Computed values

| crystal | symmetry | case | method | remark | result |
|---|---|---|---|---|---|
| Ta6PbCs2Cl18 | R-3 | - | r2SCAN | - | elastic stiffness C15 -5.2 GPa |
| Li (111) on a hexagonal Co (0001) substrate | - | - | r²SCAN+rVV10 | - | work of separation 2.09 J/m2; minimum interfacial distance 2.54 Å; contact potential difference -2.17 eV |
| ScInS3 | Cmc21 | - | r²SCAN+rVV10 | - | vibrational free energy at 50 K 38 meV atom⁻¹; vibrational free energy at 100 K 35 meV atom⁻¹; vibrational free energy at 200 K 18 meV atom⁻¹; vibrational free energy at 298 K -8 meV atom⁻¹; vibrational free energy at 600 K -131 meV atom⁻¹; vibrational free energy at 1000 K -352 meV atom⁻¹ |
| Ni2PdFe2(100) | P4/mbm | 13.5 Å thick layer | r2SCAN | doubtful: it includes the strain energy of another functional's geometry | surface energy γ 2.06 J/m2 |